{"compound": "IrPdSn4", "space_group": "P4/mmm", "method": "r²SCAN", "average Bader volume of Ir [Å3]": 24.2, "average Bader volume of Pd [Å3]": 21.1, "average Bader volume of Sn [Å3]": 21.6}
{"compound": "I-42d ZnSnAs2(110) on F-43m CdS(110)", "method": "r²SCAN+rVV10", "ideal work of adhesion [J/m2]": 1.30, "d_min across the interface [angstrom]": 2.35, "potential step due to the interface dipole [eV]": -0.13}
{"compound": "RuCuAl4", "space_group": "R-3m", "method": "r²SCAN", "average volume per atom [A^3/atom]": 16.3}
{"compound": "orthorhombic Ti6Ge5(010)/C15 HfMo2(100), lattice match 2", "method": "r²SCAN+rVV10", "ideal work of separation (W_sep) [J/m2]": 3.82, "minimum atom–atom distance between film and substrate [angstrom]": 2.53, "contact potential difference [eV]": 0.260}
{"compound": "TbPS4 (terbium thiophosphate)", "space_group": "I4_1/acd", "system": "(213) surface, outermost layer S (out of PS), subsurface 2 S (out of Tb2S2), S, 2 S, 2 Tb (out of Tb2S2), P (out of PS) and P3S3, from the bulk band edges", "method": "r²SCAN", "remark": "4f levels left out", "surface ionization potential [eV]": 6.73}
{"compound": "CsNiScF6", "space_group": "Imma", "method": "r²SCAN+U", "electron effective mass mn* (density of states) [m₀]": 15, "300 K effective density of conduction-band states NC [cm⁻³]": 1.4e+21, "ΔE to next CB (same spin) [eV]": 0.00, "effective mass of holes [m₀]": 5.3, "mdh* [m₀]": 9.2, "Nv at 300 K [cm⁻³]": 7e+20}
{"compound": "WSi2N4/hafnium disulfide vdW heterojunction", "method": "r²SCAN+rVV10 with HSE06 band edges", "remark": "this method failed a lab check: barrier for holes", "valence band discontinuity ΔEv (positive if higher in HfS2) [eV]": -1.23}
{"compound": "Ag4Sn", "space_group": "C2/m", "system": "biaxially strained by +2.4% in the (100) plane", "method": "r²SCAN", "remark": "doubtful", "E_strain [meV/atom]": 4.715}
{"compound": "K2NaVOF5", "space_group": "I4mm", "method": "r²SCAN+U", "Na quadrupolar coupling magnitude [MHz]": 0.390, "highest ν_NQR(Na) [MHz]": 0.195, "principal EFG component Vzz at the V site [×10²¹ V/m²]": 0.88, "EFG asymmetry parameter η at the V site": 0.00, "V quadrupolar coupling magnitude [MHz]": 1.11, "highest ν_NQR(V) [MHz]": 0.237}
{"compound": "Tl2PbRuF8", "space_group": "P2/m", "method": "r²SCAN", "electron effective mass mn* (density of states) [m₀]": 15, "300 K effective density of conduction-band states NC [cm⁻³]": 1.5e+21, "ΔE to next CB (same spin) [eV]": 0.00, "effective mass of holes [m₀]": 3.8, "mdh* [m₀]": 9.1, "Nv at 300 K [cm⁻³]": 6.9e+20}
{"compound": "BaHI", "space_group": "P4/nmm", "method": "HSE", "calculated Eg^dir [eV]": 3.58, "calculated E_gap with SO coupling [eV]": 3.46}
{"compound": "CaPd15Bi4", "space_group": "P4/mmm", "method": "r²SCAN", "formation energy [eV/atom]": -0.29}
{"compound": "Tl2Ag2TeS4", "space_group": "C2/m", "method": "r²SCAN", "average Bader charge of Tl [e]": 0.61, "average Bader charge of Ag [e]": 0.35, "average Bader charge of Te [e]": 1.20, "average Bader charge of S [e]": -0.78}
{"compound": "V4C3", "space_group": "Cmmm", "method": "r²SCAN+rVV10", "electronic density of states near the Fermi level (within about 0.2 eV) [states/eV per atom]": 0.571}
{"compound": "rhombohedral sodium nitrate (0001)/monoclinic zinc metasilicate (100)", "method": "r²SCAN+rVV10", "ideal work of separation (W_sep) [J/m2]": 0.62, "minimum atom–atom distance between film and substrate [angstrom]": 2.04}
{"compound": "Rb12Ag3O5", "space_group": "P321", "method": "r²SCAN+rVV10", "lowest plasma energy ħω_p over all polarisations [eV]": 0.02, "ratio of the second-largest to the largest principal plasma energy": 1, "total solar absorptance of a smooth, flat surface [%]": 61, "visible light transmittance of a film 10 nm thick [%]": 93, "LSPR quality factor −ε′/ε″ (λ = 633 nm)": 0.00, "reflectivity R(λ = 633 nm) [%]": 10}